Computed values

Formula; Space group; Case; Theory; hot-electron lifetime at 2 eV (G0W0) [fs]; Inelastic mean free path (IMFP) of 2 eV electrons from G₀W₀ [nm]; hot-hole lifetime at 2 eV (G0W0) [fs]; Hole IMFP at 2 eV (G0W0) [nm]; Inelastic mean free path (IMFP) of 5 eV electrons from G₀W₀ [nm]
Cu5Te4; #164; start: r²SCAN; G0W0 from r²SCAN; 8.3; 3.7; 4.8; 0.8; 1.9